Calculated properties

MgTiZn4 (Pmmm) by r²SCAN (remark: metallic, and in good metals electrons carry most of the heat) => B/G ratio 1.60, vl 5.22 km s⁻¹, transverse sound velocity 3.05 km s⁻¹, mean sound velocity vm 3.38 km s⁻¹, Debye temperature TD 403 K, minimum lattice thermal conductivity 1.0 W/(m·K)
tetragonal strontium platinum gallium antimonide (Sr2Pt4Ga3Sb) (#115) by r²SCAN (remark: metallic, and in good metals electrons carry most of the heat) => B/G ratio 5.06, vl 3.57 km s⁻¹, transverse sound velocity 1.41 km s⁻¹, mean sound velocity vm 1.60 km s⁻¹, Debye temperature TD 174 K, minimum lattice thermal conductivity 0.47 W/(m·K)
monoclinic Zr2Mn3Fe intermetallic (#5) by r²SCAN (remark: metallic, and in good metals electrons carry most of the heat) => B/G ratio 1.42, vl 4.95 km s⁻¹, transverse sound velocity 2.98 km s⁻¹, mean sound velocity vm 3.30 km s⁻¹, Debye temperature TD 391 K, minimum lattice thermal conductivity 0.96 W/(m·K)
Ir4PdGa5 (P4/mmm) by r²SCAN (remark: metallic, and in good metals electrons carry most of the heat) => B/G ratio 3.27, vl 4.62 km s⁻¹, transverse sound velocity 2.15 km s⁻¹, mean sound velocity vm 2.43 km s⁻¹, Debye temperature TD 300 K, minimum lattice thermal conductivity 0.85 W/(m·K)